Simulation summary

Cs3Cr2F12 (Cm)
functional: r2SCAN+U
remark: the magnetic order is undecided
net magnetic moment μ: 0.00 Bohr magnetons per atom

LiVN2 (I-42d)
functional: r2SCAN+rVV10
net magnetic moment μ: 0.00 Bohr magnetons per atom

Li2BC (R3m)
functional: r2SCAN+rVV10
net magnetic moment μ: 0.00 Bohr magnetons per atom

orthorhombic Pb<sub>3</sub>In<sub>3</sub>Sc<sub>2</sub> (Pmmm, #47)
functional: r²SCAN
net magnetic moment μ: 0.00 Bohr magnetons per atom

orthorhombic VCr<sub>3</sub>O<sub>8</sub> (Immm, #71)
functional: r2SCAN+U
net magnetic moment μ: 0.58 Bohr magnetons per atom

tetragonal NiMgSi (P4/nmm, #129)
functional: r²SCAN
net magnetic moment μ: 0.00 Bohr magnetons per atom

cubic Nb<sub>3</sub>CrN<sub>4</sub> (Pm-3m, #221)
functional: GGA-PBE
net magnetic moment μ: 0.28 Bohr magnetons per atom

NaIrP (P213)
functional: r²SCAN
net magnetic moment μ: 0.00 Bohr magnetons per atom

rhombohedral FrSbO<sub>3</sub> (R-3, #148)
functional: rev-vdW-DF2
net magnetic moment μ: 0.00 Bohr magnetons per atom

Mg3Pt2AuH3 (Pmmm)
functional: r²SCAN
net magnetic moment μ: 0.00 Bohr magnetons per atom

monoclinic barium bismuth oxide (C2/m, #12)
functional: r²SCAN
net magnetic moment μ: 0.00 Bohr magnetons per atom

PtGeSe (P213)
functional: r2SCAN+rVV10
net magnetic moment μ: 0.00 Bohr magnetons per atom

monoclinic Ag<sub>3</sub>K<sub>4</sub>O<sub>4</sub> (C2/m, #12)
functional: r²SCAN
net magnetic moment μ: 0.00 Bohr magnetons per atom

half-Heusler lithium zinc arsenide (F-43m, #216)
functional: HSE
net magnetic moment μ: 0.00 Bohr magnetons per atom

tetragonal SnVNi<sub>2</sub> (I4/mmm, #139)
functional: r²SCAN
net magnetic moment μ: 0.00 Bohr magnetons per atom

CsKCaSi4 (P21/m)
functional: r²SCAN
net magnetic moment μ: 0.00 Bohr magnetons per atom

monoclinic TiAuF<sub>5</sub> (C2, #5)
functional: r²SCAN
net magnetic moment μ: 0.00 Bohr magnetons per atom

tetragonal BiHgCs (P4/nmm, #129)
functional: r2SCAN+rVV10
net magnetic moment μ: 0.00 Bohr magnetons per atom

Na2BeSiTe4 (I-42m)
functional: r2SCAN+rVV10
net magnetic moment μ: 0.00 Bohr magnetons per atom

cubic In<sub>2</sub>AgNa<sub>3</sub> (Fd-3m, #227)
functional: r²SCAN
net magnetic moment μ: 0.00 Bohr magnetons per atom

monoclinic PbRa<sub>2</sub>O<sub>4</sub> (C2/m, #12)
functional: r²SCAN
net magnetic moment μ: 0.00 Bohr magnetons per atom

LaSi2 (P6/mmm)
functional: r²SCAN
net magnetic moment μ: 0.00 Bohr magnetons per atom

CdTl3Bi (I4mm)
functional: r2SCAN+rVV10
net magnetic moment μ: 0.00 Bohr magnetons per atom

triclinic RuLaBa<sub>2</sub>O<sub>6</sub> (P-1, #2)
functional: HSE06@PBE
net magnetic moment μ: 0.30 Bohr magnetons per atom

rhombohedral InBiSe<sub>2</sub>S (R3m, #160)
functional: HSE06+D3
net magnetic moment μ: 0.00 Bohr magnetons per atom

hexagonal WMn<sub>2</sub>O<sub>6</sub> (P6<sub>3</sub>22, #182)
functional: r2SCAN+U+rVV10
net magnetic moment μ: 0.22 Bohr magnetons per atom

triclinic ordered Cs<sub>0.5</sub>Li<sub>0.5</sub>BeCl<sub>3</sub> (P1, #1)
functional: r2SCAN+rVV10
net magnetic moment μ: 0.00 Bohr magnetons per atom

hexagonal Re<sub>4</sub>W<sub>3</sub>B<sub>3</sub> (P6<sub>3</sub>mc, #186)
functional: r²SCAN
net magnetic moment μ: 0.00 Bohr magnetons per atom

trigonal NbTaBaO<sub>6</sub> (P312, #149)
functional: GGA-PBE
net magnetic moment μ: 0.00 Bohr magnetons per atom

tetragonal ordered Zr<sub>0.5</sub>Ti<sub>2.5</sub>Te (P-4m2, #115)
functional: GGA-PBE
net magnetic moment μ: 0.00 Bohr magnetons per atom

orthorhombic sulfuryl dichloride (SO<sub>2</sub>Cl<sub>2</sub>) (Fdd2, #43)
functional: r2SCAN+rVV10
net magnetic moment μ: 0.00 Bohr magnetons per atom

RbSb4F13 (I4/m)
functional: r2SCAN+D3
net magnetic moment μ: 0.00 Bohr magnetons per atom